Simulation summary

According to HISS, bismuth dioxide [#15] has a volume of the unit cell (24 atoms) of 336.0 Å³.
At the DFT (PBEsol) level, Cd$_4$ZnHgS$_6$ [#1] shows a unit-cell volume of 286.6 Å³ and a number of formula units Z of 1.
At the r2SCAN+D3(BJ) level, YZrP$_2$ [#123] shows a conventional cell volume (4 atoms) of 80.49 Å³.
According to DFT (PBEsol), GaAlAsP [#6] has a conventional cell volume of 172.0 Å³, a number of formula units Z of 2 and a volume per atom of 21.51 Å³.
According to r2SCAN meta-GGA, K$_3$LuIr$_2$O$_9$ [#194] has a cell volume of 428.4 Å³, a number of formula units Z of 2 and a volume per atom of 14.28 Å³.
At the MACE-MPA-0 (machine-learned potential) level, Ba$_2$SnPbO$_6$ [#123] shows a unit-cell volume (Z = 1) of 155.9 Å³ and a volume per atom of 15.59 Å³.
At the DFT (PBEsol) level, bismuth monotelluride [#225] shows a cell volume V (Z = 4) of 260.6 Å³ and a volume per atom of 32.57 Å³.
According to r2SCAN+U, Rb$_3$CuCd$_2$F$_9$ [#12] has a unit cell volume of 477.6 Å³ and a number of formula units Z of 2.
At the DFT (PBE) level, Ge$_2$Si$_3$C$_3$Sn$_2$ [#160] shows a unit-cell volume (hexagonal axes, 30 atoms) of 515.1 Å³ and a volume per atom of 17.17 Å³.
According to r2SCAN meta-GGA, Ca$_2$YSbO$_6$ [#14] has a cell volume V (20 atoms) of 261.6 Å³.
At the MACE-MPA-0 (machine-learned potential) level, Mg2HgZnS4 [P3m1] shows a unit cell volume of 187.0 Å³, a number of formula units Z of 1 and a volume per atom of 23.37 Å³.
At the r2SCAN meta-GGA level, Sr$_2$RuH$_6$ [#225] shows a unit-cell volume (36 atoms) of 437.5 Å³.
According to HISS+SOC, Rb$_3$AuC$_4$N$_4$ [#161] has a cell volume V (hexagonal axes, 72 atoms) of 1652 Å³ and a volume per atom of 22.94 Å³.
According to r2SCAN meta-GGA, Ba$_3$ScFe$_2$O$_9$ [#164] has a volume of the conventional unit cell (Z = 1) of 190.5 Å³.
According to DFT (PBEsol), CaAs$_3$ [#12] has a cell volume V (Z = 4) of 354.4 Å³.
According to r2SCAN+rVV10, MgZn3Te4 [P-43m] has a unit cell volume (8 atoms) of 235.4 Å³.